tetragonal Pt$_2$MnMgN (space group P4/mmm, #123); PBEsol (remark: not the ground state; doubtful); near-Fermi-level density of states (DOS, window half-width ≈ 0.2 eV) 0.611 states/eV per atom; degree of spin polarisation around E$_F$ -1.72 %; largest atomic spin magnetic moment 2.909 μ_B; magnetocrystalline anisotropy per atom (positive favours an easy axis over an easy plane) 1.106 meV atom⁻¹; magnetocrystalline anisotropy energy density (positive for an easy axis) 13.05 MJ/m³; μ$_{orb}$ of the most magnetic element 0.022 μ_B
NiAs-type beryllium telluride, under 5 GPa; HSE03; near-Fermi-level density of states (DOS, window half-width ≈ 0.2 eV) 0.114 states/eV per atom
tetragonal MnHf$_4$ (space group I4/m, #87); r2SCAN+rVV10; near-Fermi-level density of states (DOS, window half-width ≈ 0.2 eV) 0.841 states/eV per atom
tetragonal SnCa$_4$P (space group P4/mmm, #123); HSE12+SOC; near-Fermi-level density of states (DOS, window half-width ≈ 0.2 eV) 0.320 states/eV per atom
SrMgInAl2 (space group Imm2); HISS; near-Fermi-level density of states (DOS, window half-width ≈ 0.2 eV) 0.214 states/eV per atom
La2TiZnAs2O2 (space group P-4m2), +0.75% uniaxial strain along [100]; r2SCAN-L; near-Fermi-level density of states (DOS, window half-width ≈ 0.2 eV) 0.530 states/eV per atom
orthorhombic AlGaNbTi (space group Pmmm, #47), ε$_{biax}$ = +2% in the (100) plane, all other strains zero; HSE06 (remark: doubtful: the k-mesh, or the interpolation on it, may be too coarse); near-Fermi-level density of states (DOS, window half-width ≈ 0.2 eV) 0.427 states/eV per atom
monoclinic Ag$_3$Pt(010) slab (space group C2/m, #12), 4.2 Å thick film; r2SCAN+SOC; near-Fermi-level density of states (DOS, window half-width ≈ 0.2 eV) 0.415 states/eV per atom
hexagonal PdScSi (space group P6$_3$/mmc, #194), in the unit cell of LaPdSi; r2SCAN; near-Fermi-level density of states (DOS, window half-width ≈ 0.2 eV) 0.804 states/eV per atom; Drude plasma energy ħω_p averaged over directions 4.595 eV; intraband plasma frequency ω$_p$ (E ∥ ab) 5.345 eV; intraband plasma frequency ω$_p$ (E ∥ c) 2.491 eV; ρ × λ (directional average) 13.72 10⁻¹⁶ Ω m²; in-plane ρ$_0$ × λ (⊥ c) 10.95 10⁻¹⁶ Ω m²
tetragonal PtRhScY(110) slab (space group P4mm, #99), 9.4 Å thick film; HSE06 (remark: doubtful); near-Fermi-level density of states (DOS, window half-width ≈ 0.2 eV) 0.495 states/eV per atom
Ta4CoSi (space group I422); SG4; near-Fermi-level density of states (DOS, window half-width ≈ 0.2 eV) 0.892 states/eV per atom
PdMgSn (space group F-43m); HSE06; near-Fermi-level density of states (DOS, window half-width ≈ 0.2 eV) 0.369 states/eV per atom; mean Fermi speed 11.60 10⁵ m/s; arithmetic mean of the Voigt and Reuss shear moduli 28.43 GPa; E$_{Hill}$ 76.65 GPa; elastic stiffness constant C$_{11}$ 122.2 GPa; elastic stiffness constant C$_{12}$ 64.80 GPa
TaSi2 (space group Fddd); HSE06; near-Fermi-level density of states (DOS, window half-width ≈ 0.2 eV) 0.182 states/eV per atom
tetragonal ZnCdMn$_2$O$_4$ (space group I$\bar{4}$2m, #121), in the unit cell of Mg$_2$CdZnO$_4$; r2SCAN; near-Fermi-level density of states (DOS, window half-width ≈ 0.2 eV) 0.107 states/eV per atom; degree of spin polarisation around E$_F$ 87.68 %; largest atomic spin magnetic moment 4.126 μ_B
Pt (space group P63/mmc); optB88-vdW; near-Fermi-level density of states (DOS, window half-width ≈ 0.2 eV) 1.893 states/eV per atom; mean Fermi speed 3.155 10⁵ m/s; E − E$_{fcc}$ 25.40 meV atom⁻¹
hexagonal AlGaLa (space group P6$_3$/mmc, #194); optPBE-vdW; near-Fermi-level density of states (DOS, window half-width ≈ 0.2 eV) 0.600 states/eV per atom; arithmetic mean of the Voigt and Reuss shear moduli 49.21 GPa; E$_{Hill}$ 117.5 GPa; elastic stiffness constant C$_{11}$ 144.6 GPa; elastic stiffness constant C$_{12}$ 36.37 GPa; elastic stiffness constant C$_{13}$ 33.68 GPa
cubic SnAg$_7$ (space group Fm$\bar{3}$m, #225), (111) plane strained biaxially by +1.5%; PBEsol; near-Fermi-level density of states (DOS, window half-width ≈ 0.2 eV) 0.260 states/eV per atom; strain-induced change in total energy 4.577 meV atom⁻¹; half-trace of the in-plane stress tensor (compression negative) 2.701 GPa
tetragonal CoMnBaP$_2$(100) slab (space group I$\bar{4}$m2, #119), 3.8 Å thick film; PBEsol; near-Fermi-level density of states (DOS, window half-width ≈ 0.2 eV) 0.768 states/eV per atom; degree of spin polarisation around E$_F$ -54.62 %; largest atomic spin magnetic moment 3.056 μ_B
rhombohedral GaPd$_2$Ba (space group R$\bar{3}$m, #166); BEEF-vdW; near-Fermi-level density of states (DOS, window half-width ≈ 0.2 eV) 0.499 states/eV per atom; mean Fermi speed 5.154 10⁵ m/s
rhombohedral Au$_3$Sr$_2$Si (space group R$\bar{3}$m, #166); r2SCAN+rVV10; near-Fermi-level density of states (DOS, window half-width ≈ 0.2 eV) 0.353 states/eV per atom
trigonal Au$_2$Pt (space group P$\bar{3}$m1, #164); r2SCAN; near-Fermi-level density of states (DOS, window half-width ≈ 0.2 eV) 0.389 states/eV per atom; mean Fermi speed 8.705 10⁵ m/s
rhombohedral GaIn$_4$Te$_3$Se$_2$ (space group R3m, #160); HSE06 (remark: doubtful); near-Fermi-level density of states (DOS, window half-width ≈ 0.2 eV) 0.331 states/eV per atom
Sc2In2O (space group R-3m); rVV10; near-Fermi-level density of states (DOS, window half-width ≈ 0.2 eV) 0.444 states/eV per atom
AgCo4Ni3 (space group C2/m); PBEsol; near-Fermi-level density of states (DOS, window half-width ≈ 0.2 eV) 1.157 states/eV per atom; degree of spin polarisation around E$_F$ -73.75 %; largest atomic spin magnetic moment 1.670 μ_B
rhombohedral Au$_2$Pd(11$\bar{2}$0) slab (space group R$\bar{3}$m, #166), 7.1 Å thick film; HSE06 (remark: doubtful); near-Fermi-level density of states (DOS, window half-width ≈ 0.2 eV) 0.385 states/eV per atom
Ni$_2$Mn, (001) film, ~11 Å slab cut parallel to the {100} planes of the cubic parent structure; r2SCAN; near-Fermi-level density of states (DOS, window half-width ≈ 0.2 eV) 0.658 states/eV per atom; degree of spin polarisation around E$_F$ -59.13 %; largest atomic spin magnetic moment 4.007 μ_B
orthorhombic PtV$_3$B$_4$ (space group Pmmm, #47); SG4; near-Fermi-level density of states (DOS, window half-width ≈ 0.2 eV) 0.802 states/eV per atom
TiMo2 (space group Cmme); HSE06; near-Fermi-level density of states (DOS, window half-width ≈ 0.2 eV) 0.866 states/eV per atom
tetragonal Al$_2$AgS$_4$ (space group P$\bar{4}$2m, #111), (001) plane strained biaxially by +1.5%; BLYP; near-Fermi-level density of states (DOS, window half-width ≈ 0.2 eV) 0.769 states/eV per atom; strain-induced change in total energy 2.429 meV atom⁻¹; half-trace of the in-plane stress tensor (compression negative) 1.076 GPa
hcp Ru (space group P63/mmc), +2% uniaxial strain along [1-100], other dimensions held; HSE06; near-Fermi-level density of states (DOS, window half-width ≈ 0.2 eV) 0.641 states/eV per atom; mean Fermi speed 8.020 10⁵ m/s; strain-induced change in total energy 10.93 meV atom⁻¹; σ$_{uniaxial}$ (tensile > 0) 12.70 GPa
orthorhombic NiCoFe$_5$Mn (space group Immm, #71), (001) plane strained biaxially by +3%; PBEsol; near-Fermi-level density of states (DOS, window half-width ≈ 0.2 eV) 1.171 states/eV per atom; degree of spin polarisation around E$_F$ -9.83 %; largest atomic spin magnetic moment 2.445 μ_B; half-trace of the in-plane stress tensor (compression negative) 6.855 GPa
orthorhombic Pd$_2$MgAs(001) slab (space group Cmcm, #63), 14.4 Å thick film; v2-sregTM; near-Fermi-level density of states (DOS, window half-width ≈ 0.2 eV) 0.437 states/eV per atom